First-principles data

| Crystal | Space group | Theory | Total magnetic moment [μB/formula unit] |
|---|---|---|---|
| WMoOsB | Cmc21 | r²SCAN | 0.00 |